Computed values

r2SCAN shifted to the HSE06 gap gives Ag$_3$F$_6$Ru in P2$_1$/c a long-wavelength refractive index of 1.80, a high-frequency dielectric constant ε$_∞$ of 3.24, a refractive index at 589 nm of 1.87, a static electronic birefringence of 0.003, a birefringence at 589 nm of 0.040 and a direct absorption onset at α = 1 μm⁻¹ of 2.50 eV.
r2SCAN+rVV10 shifted to the HSE06 gap predicts that NaAuThSe3 in Cmcm has a long-wavelength refractive index of 2.69, a high-frequency dielectric constant ε$_∞$ of 7.26, a refractive index at 589 nm of 3.01, a static electronic birefringence of 0.139, a birefringence at 589 nm of 0.245 and a direct absorption onset at α = 1 μm⁻¹ of 2.27 eV.
r2SCAN shifted to the HSE06 gap predicts that AgCuF4 in C2/c has a long-wavelength refractive index of 2.90, a high-frequency dielectric constant ε$_∞$ of 8.38, a refractive index at 589 nm of 1.23, a static electronic birefringence of 0.579, a birefringence at 589 nm of 1.693 and a direct absorption onset at α = 1 μm⁻¹ of 1.31 eV.
r2SCAN+U shifted to the HSE06 gap predicts that Fe$_2$Mg$_3$O$_7$ in Cmc2$_1$ has a long-wavelength refractive index of 2.70, a high-frequency dielectric constant ε$_∞$ of 7.31, a refractive index at 589 nm of 4.04, a static electronic birefringence of 0.197, a birefringence at 589 nm of 1.980 and a direct absorption onset at α = 1 μm⁻¹ of 1.81 eV.
r2SCAN+rVV10 shifted to the HSE06 gap predicts that Br$_6$HgLi$_2$Pb in R3 has a long-wavelength refractive index of 2.12, a high-frequency dielectric constant ε$_∞$ of 4.49, a refractive index at 589 nm of 2.23, a static electronic birefringence of 0.057, a birefringence at 589 nm of 0.064 and an Abbe value of 12.
r2SCAN+rVV10 shifted to the HSE06 gap gives AgCl$_8$H$_2$Pb in P$\bar{1}$ a long-wavelength refractive index of 2.03, a high-frequency dielectric constant ε$_∞$ of 4.10, a refractive index at 589 nm of 2.09, a static electronic birefringence of 0.377, a birefringence at 589 nm of 0.322 and a direct absorption onset at α = 1 μm⁻¹ of 1.71 eV.
r2SCAN+U shifted to the HSE06 gap predicts that NbO$_9$Sr$_3$V$_2$ in P2 has a long-wavelength refractive index of 2.58, a high-frequency dielectric constant ε$_∞$ of 6.67, a static electronic birefringence of 0.118, a birefringence at 589 nm of 0.798 and a direct absorption onset at α = 1 μm⁻¹ of 1.76 eV.
r2SCAN shifted to the HSE06 gap gives B4TeO8 in C2/c a long-wavelength refractive index of 1.91, a high-frequency dielectric constant ε$_∞$ of 3.64, a refractive index at 589 nm of 1.94, a static electronic birefringence of 0.132, a birefringence at 589 nm of 0.145 and an Abbe value of 42.
r2SCAN+U shifted to the HSE06 gap gives CrMoO3 in R-3 a long-wavelength refractive index of 2.51, a high-frequency dielectric constant ε$_∞$ of 6.28, a refractive index at 589 nm of 2.71, a static electronic birefringence of 0.018, a birefringence at 589 nm of 0.029 and an Abbe value of 7.3.
r2SCAN+rVV10 shifted to the HSE06 gap predicts that C$_8$H$_{14}$K$_2$O$_{12}$ in P2$_1$/c has a long-wavelength refractive index of 1.56, a high-frequency dielectric constant ε$_∞$ of 2.42, a refractive index at 589 nm of 1.57, a static electronic birefringence of 0.134, a birefringence at 589 nm of 0.141 and an Abbe value of 62.
r2SCAN shifted to the HSE06 gap predicts that Li6BeO4 in P63mc has a long-wavelength refractive index of 1.63, a high-frequency dielectric constant ε$_∞$ of 2.67, a refractive index at 589 nm of 1.65, a static electronic birefringence of 0.014, a birefringence at 589 nm of 0.015 and an Abbe value of 63.
r2SCAN+rVV10 shifted to the HSE06 gap gives ZnC2O4N4H6 in Pc a long-wavelength refractive index of 1.67, a high-frequency dielectric constant ε$_∞$ of 2.77, a refractive index at 589 nm of 1.68, a static electronic birefringence of 0.151, a birefringence at 589 nm of 0.157 and an Abbe value of 64.
r2SCAN+rVV10 shifted to the HSE06 gap gives BCs$_2$NaP$_2$ in C2/m a long-wavelength refractive index of 2.22, a high-frequency dielectric constant ε$_∞$ of 4.94, a refractive index at 589 nm of 2.49, a static electronic birefringence of 0.317, a birefringence at 589 nm of 0.541 and a direct absorption onset at α = 1 μm⁻¹ of 2.65 eV.
r2SCAN+rVV10 shifted to the HSE06 gap gives La3ONTe2 in Pnma a long-wavelength refractive index of 2.64, a high-frequency dielectric constant ε$_∞$ of 6.96, a refractive index at 589 nm of 3.03, a static electronic birefringence of 0.037, a birefringence at 589 nm of 0.393 and a direct absorption onset at α = 1 μm⁻¹ of 2.17 eV.
r2SCAN shifted to the HSE06 gap gives CuOScSe in P222$_1$ a long-wavelength refractive index of 2.42, a high-frequency dielectric constant ε$_∞$ of 5.88, a refractive index at 589 nm of 2.69, a static electronic birefringence of 0.083, a birefringence at 589 nm of 0.031 and a direct absorption onset at α = 1 μm⁻¹ of 2.19 eV.
r2SCAN+rVV10 shifted to the HSE06 gap predicts that GaSc$_3$Te$_6$ in Cmc2$_1$ has a long-wavelength refractive index of 3.33, a high-frequency dielectric constant ε$_∞$ of 11.1, a refractive index at 589 nm of 4.16, a static electronic birefringence of 0.044, a birefringence at 589 nm of 0.285 and a direct absorption onset at α = 1 μm⁻¹ of 1.43 eV.